Calculated properties

compound & symmetry & method & result \\
\hline
orthorhombic HfZrSi4 & F222, orthorhombic & RPBE & unit-cell volume 400.1 Å³; number of formula units Z 4 \\
hexagonal ordered RbW1.5Mo1.5Te1.5Se1.5 & P-6, hexagonal & r²SCAN+rVV10 & unit cell volume (14 atoms) 364.0 Å³ \\
orthorhombic AlRhSe3 & Pnma, orthorhombic & r2SCAN & volume of the unit cell (Z = 4) 472.2 Å³ \\
monoclinic FeCo2 & C2/m, monoclinic & PBEsol & volume of the unit cell (12 atoms) 128.1 Å³ \\